crystal, space group, case, theory, remark, result, observed
ZnGaON, Pca21, Zn vacancy, HSE06, -, transition level above valence band (-1/-2) 1.92 eV; transition level below conduction band (-1/-2) 0.76 eV, -
BaMo4O16P2, "I-42m, No. 121", "N-for-O substitution, Wyck. 8i, x/a = 0.13, y/b = 0.13, z/c = 0.59", r2SCAN with HSE06 band edges, -, transition level above valence band (0/-1) 1.98 eV; transition level below conduction band (0/-1) 1.24 eV, -
Y10Si6B, "P-31m, No. 162", -, r2SCAN, -, states at the Fermi level 0.44 per eV per atom, -
hexagonal AcCl3(10-11) contacted by fcc Pd(100), -, -, r2SCAN+rVV10 with HSE06 band edges, this method failed a lab check: a barrier's change between two metals on one substrate, electron barrier 2.82 eV; hole barrier 3.46 eV, -
HgZn2STe2, "Imm2, No. 44", -, TASK, -, electron effective mass 0.13 electron masses, -
Pd8TiSb2, "Immm, No. 71", -, r2SCAN, -, nearest neighbours (Ti–Pd) 2.66 Å; nearest neighbours (Pd–Sb) 2.68 Å, -
L12 Pt3Cr, "Pm-3m, No. 221", -, r2SCAN, -, field gradient Vzz (Cr) 0.06 ×10²¹ V/m²; field gradient's asymmetry (Cr) 0.00; quadrupole coupling size (Cr) 0.208 MHz; highest NQR line (Cr) 0.104 MHz, -
Pt3IrLa8Te4, "R-3m, No. 166", -, r2SCAN+rVV10, -, plasma frequency 2.54 eV; rms Fermi velocity 3.62 ×10⁵ m/s; resistivity times mean free path 30.7 ×10⁻¹⁶ Ω m²; lowest plasma frequency 2.15 eV; highest plasma frequency 2.72 eV; resistivity times mean free path along best axis 27.7 ×10⁻¹⁶ Ω m², -
V2TiSrO8, "P-3m1, No. 164", initialized in the P-3 phase, HSE06, -, density 3.455 g/cm³; mean distance to the nearest neighbour 1.786 Å; lattice constant a 5.489 Å; lattice constant c 6.730 Å; shortest distance from V to another atom 1.625 Å, -
Ag4ZrSc5, "P4/mmm, No. 123", -, r2SCAN, -, colour CIELAB (L*) 73; colour CIELAB (a*) 2; colour CIELAB (b*) 3; colour CIELAB (C*) 4, -
Ru2ZrY, "P4/mmm, No. 123", -, r2SCAN, -, bulk modulus 153 GPa, -
silicon diselenide, "P21/c, No. 14", -, r2SCAN, -, formation energy -0.5 eV per atom, "SiSe2 (phase not stated): formation enthalpy -177.6 kJ/mol (single crystal, 298.15 K, fluorine combustion calorimetry)"